Compound & Space group & Functional & Result \\
\hline
Al4HfCSe6 & F-43m & DFT (r2SCAN) & unit cell volume (48 atoms) 1187 Å³ \\
lithium aluminum disulfide (LiAlS2) & R-3m & DFT (r2SCAN) & unit cell volume (hexagonal axes) 233.8 Å³; number of formula units Z 3 \\
CoAg2Cu & P4/mmm & DFT-PBEsol & unit cell volume 55.51 Å³; number of formula units Z 1 \\
La3Si2N3O4 & Immm & RPBE & unit cell volume 297.7 Å³; number of formula units Z 2 \\